Computed values

According to r2SCAN+D4+SOC, orthorhombic Cd2HgSeTe2 (#44) has a cell volume V of 391.9 Å³ and a number of formula units Z of 2. At the PET-OMat-S (machine-learned potential) level, tetragonal V2SiN (#123) (remark: not the ground state) shows a volume of the unit cell of 47.39 Å³ and a number of formula units Z of 1.